We ran r2SCAN meta-GGA on tetragonal TaNiPt2 (I4/mmm, tetragonal) (remark: metallic, and in good metals electrons carry most of the heat) and found that its κe (Wiedemann–Franz, 300 K) is 73 W m-1 K-1, its B/G ratio is 2.30, its longitudinal elastic wave velocity (vl) is 4.91 km s⁻¹, its shear wave velocity is 2.58 km s⁻¹, its average speed of sound is 2.88 km s⁻¹, its θD is 352 K and its glass limit of κ_lat is 0.94 W m-1 K-1.
We ran r2SCAN meta-GGA on CrB-type HfAl (Cmcm) (remark: metallic, and in good metals electrons carry most of the heat) and found that its κe (Wiedemann–Franz, 300 K) is 29 W m-1 K-1, its B/G ratio is 1.53, its longitudinal elastic wave velocity (vl) is 5.06 km s⁻¹, its shear wave velocity is 2.99 km s⁻¹, its average speed of sound is 3.32 km s⁻¹, its θD is 372 K and its glass limit of κ_lat is 0.87 W m-1 K-1.
We ran r2SCAN meta-GGA on tetragonal MgZrSb (P4/nmm, tetragonal) (remark: metallic, and in good metals electrons carry most of the heat) and found that its κe (Wiedemann–Franz, 300 K) is 49 W m-1 K-1, its B/G ratio is 1.73, its longitudinal elastic wave velocity (vl) is 4.84 km s⁻¹, its shear wave velocity is 2.77 km s⁻¹, its average speed of sound is 3.07 km s⁻¹, its θD is 321 K and its glass limit of κ_lat is 0.71 W m-1 K-1.
We ran r2SCAN meta-GGA on tetragonal HfCuGe2 (P4/nmm, tetragonal) (remark: metallic, and in good metals electrons carry most of the heat) and found that its κe (Wiedemann–Franz, 300 K) is 34 W m-1 K-1, its B/G ratio is 1.70, its longitudinal elastic wave velocity (vl) is 4.85 km s⁻¹, its shear wave velocity is 2.78 km s⁻¹, its average speed of sound is 3.09 km s⁻¹, its θD is 364 K and its glass limit of κ_lat is 0.91 W m-1 K-1.